Compound	Space group	Theory	Result
TiCo2Ga	Fm-3m	r2SCAN-L	unit cell volume (Z = 4) 195.0 Å³
LaZr4C2N3	R-3m	GGA-PBEsol	unit cell volume (hexagonal axes) 393.9 Å³; number of atoms in the cell 30
Fe6CoIr	Cmmm	r²SCAN	unit cell volume 194.1 Å³; number of formula units Z 2
TiRu2Al5	Cm	HSE	unit cell volume 238.3 Å³; number of atoms in the cell 16
B6P	R-3m	rVV10	unit cell volume (hexagonal axes) 370.0 Å³; number of atoms in the cell 42; volume per atom 8.810 Å³
RhAlI6	C2	DFT-LDA	unit cell volume 506.5 Å³; number of atoms in the cell 16
GeC	R3m	GGA-PBEsol	unit cell volume (hexagonal axes, Z = 27) 640.9 Å³
WMoS2Se2	Pm	PET-MAD-S 1.6+D3(BJ) (machine-learned potential)	unit cell volume (6 atoms) 114.3 Å³
RhIn2	I4/mcm	GGA-PBEsol	unit cell volume 234.0 Å³; number of atoms in the cell 12
IrAl7	Cmmm	r2SCAN+D3(BJ)+SOC	unit cell volume 236.7 Å³; number of atoms in the cell 16
wurtzite CuCl	P63mc	SevenNet-l3i5+D3(BJ) (machine-learned potential)	unit cell volume (Z = 2) 75.15 Å³
face-centered cubic Ru	-	r²SCAN	unit cell volume (4 atoms) 54.22 Å³